Q: What does r2SCAN+D3(BJ) give for monoclinic C₅H₅Cl₃Ti in P2₁/m, No. 11?
A: The shortest distance from Ti to its first shell of neighbours is 2.230 Å and the longest distance from Ti to its first shell of neighbours is 2.350 Å.